When tetragonal CoPd$_{7}$ (I4/mmm) is calculated with DFT (r2SCAN), the maximum on-site magnetic moment is 2.36 μB, the spontaneous magnetization is 0.44 T, the modulus of the electron spin polarization P(E$_{F}$) is 51 % and the lowest energy among non-FM spin configurations, referenced to FM is 47 meV per magnetic atom. When triclinic LiV$_{4}$O$_{5}$F$_{7}$ (P1) is calculated with r2SCAN+U (remark: the magnetic order is undecided), the maximum on-site magnetic moment is 0.81 μB, the spontaneous magnetization is 0.24 T and the lowest energy among non-FM spin configurations, referenced to FM is 1 meV per magnetic atom. We ran r2SCAN+U on CrNb2O6 (P42/mnm) and found that its maximum on-site magnetic moment is 2.48 μB, its spontaneous magnetization is 0.00 T and its lowest energy among non-FM spin configurations, referenced to FM is -2 meV per magnetic atom. When tetragonal Nb$_{2}$Al$_{3}$ (I4/mmm) is calculated with DFT (r2SCAN) (remark: the magnetic order is undecided), the maximum on-site magnetic moment is 0.10 μB, the spontaneous magnetization is 0.05 T, the modulus of the electron spin polarization P(E$_{F}$) is 5 % and the lowest energy among non-FM spin configurations, referenced to FM is 1 meV per magnetic atom. Measurements on Fe3Co7 (Im-3m) find a saturation magnetisation of 1.933 T (298 K). When tetragonal Fe$_{3}$Co$_{7}$ (P4/mmm) is calculated with DFT (r2SCAN), the maximum on-site magnetic moment is 3.06 μB, the spontaneous magnetization is 2.27 T, the modulus of the electron spin polarization P(E$_{F}$) is 51 % and the lowest energy among non-FM spin configurations, referenced to FM is 123 meV per magnetic atom. When trigonal YCrTeO$_{6}$ (P$\bar{3}$1c) is calculated with DFT (r2SCAN), the maximum on-site magnetic moment is 2.39 μB, the spontaneous magnetization is 0.00 T and the lowest energy among non-FM spin configurations, referenced to FM is -8 meV per magnetic atom. When monoclinic KNiP$_{2}$O$_{7}$ (P2$_{1}$/c) is calculated with DFT (r2SCAN) (remark: the magnetic order is undecided), the maximum on-site magnetic moment is 0.99 μB, the spontaneous magnetization is 0.00 T and the lowest energy among non-FM spin configurations, referenced to FM is -1 meV per magnetic atom. We ran r2SCAN+rVV10 on tetragonal MnPd$_{5}$Si (P4/mmm) (remark: the magnetic order is undecided) and found that its maximum on-site magnetic moment is 4.17 μB, its spontaneous magnetization is 0.00 T, its modulus of the electron spin polarization P(E$_{F}$) is 0.00 % and its lowest energy among non-FM spin configurations, referenced to FM is 0.0 meV per magnetic atom.